Calculated properties

Within r²SCAN, TiRh$_{5}$Zn$_{4}$ [P4/mmm, No. 123] is found to have a Bader volume averaged over Ti sites of 8.8 Å^3, a Bader volume averaged over Rh sites of 16.8 Å^3 and a Bader volume averaged over Zn sites of 10.7 Å^3.

Within r²SCAN+rVV10, K2ZrI2Cl4 [I4/mmm] is found to have a Bader volume averaged over K sites of 23.9 Å^3, a Bader volume averaged over Zr sites of 12.2 Å^3, a Bader volume averaged over I sites of 47.7 Å^3 and a Bader volume averaged over Cl sites of 33.8 Å^3.

Within r²SCAN, Mg$_{3}$Pd$_{4}$Ga$_{2}$ [P$\bar{3}$m1, No. 164] is found to have a Bader volume averaged over Mg sites of 5.7 Å^3, a Bader volume averaged over Pd sites of 22.6 Å^3 and a Bader volume averaged over Ga sites of 15.7 Å^3.

Within r²SCAN+rVV10, AlSnSe [R$\bar{3}$m, No. 166] is found to have a Bader volume averaged over Al sites of 9.6 Å^3, a Bader volume averaged over Sn sites of 33.1 Å^3 and a Bader volume averaged over Se sites of 41.5 Å^3.

C$_{9}$H$_{5}$N [P$\bar{1}$, No. 2] was studied in r²SCAN+rVV10, where its Bader volume averaged over C sites equals 12.2 Å^3, its Bader volume averaged over H sites equals 6.1 Å^3 and its Bader volume averaged over N sites equals 15.7 Å^3.

RuPt$_{2}$ [Immm, No. 71] was studied in r²SCAN, where its Bader volume averaged over Ru sites equals 13.2 Å^3 and its Bader volume averaged over Pt sites equals 15.5 Å^3.

Within r²SCAN, VRhSn [F$\bar{4}$3m, No. 216] is found to have a Bader volume averaged over V sites of 11.8 Å^3, a Bader volume averaged over Rh sites of 21.8 Å^3 and a Bader volume averaged over Sn sites of 20.8 Å^3.

Within r²SCAN, Ca$_{2}$Ni$_{6}$As$_{5}$ [I4/mmm, No. 139] is found to have a Bader volume averaged over Ca sites of 13.0 Å^3, a Bader volume averaged over Ni sites of 12.9 Å^3 and a Bader volume averaged over As sites of 19.8 Å^3.

Within r²SCAN, Sc3RuB7 [Cmcm] is found to have a Bader volume averaged over Sc sites of 9.8 Å^3, a Bader volume averaged over Ru sites of 13.5 Å^3 and a Bader volume averaged over B sites of 9.8 Å^3.

Within r²SCAN, Hf3S4 [Cmmm] is found to have a Bader volume averaged over Hf sites of 13.0 Å^3 and a Bader volume averaged over S sites of 23.3 Å^3.

SrPt6P2 [Pa-3] was studied in r²SCAN, where its Bader volume averaged over Sr sites equals 16.7 Å^3, its Bader volume averaged over Pt sites equals 18.9 Å^3 and its Bader volume averaged over P sites equals 12.3 Å^3.

KAlTe2 [C2/c] was studied in r²SCAN+rVV10, where its Bader volume averaged over K sites equals 23.5 Å^3, its Bader volume averaged over Al sites equals 8.1 Å^3 and its Bader volume averaged over Te sites equals 54.5 Å^3.

Na$_{5}$AtBr$_{4}$ [C2/m, No. 12] was studied in r²SCAN+rVV10, where its Bader volume averaged over Na sites equals 9.8 Å^3, its Bader volume averaged over At sites equals 54.6 Å^3 and its Bader volume averaged over Br sites equals 43.4 Å^3.

CdGaAlTeS3 [P1] was studied in r²SCAN+rVV10, where its Bader volume averaged over Cd sites equals 20.9 Å^3, its Bader volume averaged over Ga sites equals 13.7 Å^3, its Bader volume averaged over Al sites equals 5.9 Å^3, its Bader volume averaged over Te sites equals 40.6 Å^3 and its Bader volume averaged over S sites equals 31.0 Å^3.

Within r²SCAN, Zr$_{2}$CuAu [P4mm, No. 99] is found to have a Bader volume averaged over Zr sites of 17.0 Å^3, a Bader volume averaged over Cu sites of 16.2 Å^3 and a Bader volume averaged over Au sites of 23.1 Å^3.

BaRhBiSb [Cmcm, No. 63] was studied in r²SCAN+rVV10, where its Bader volume averaged over Ba sites equals 27.6 Å^3, its Bader volume averaged over Rh sites equals 22.1 Å^3, its Bader volume averaged over Bi sites equals 38.1 Å^3 and its Bader volume averaged over Sb sites equals 24.9 Å^3.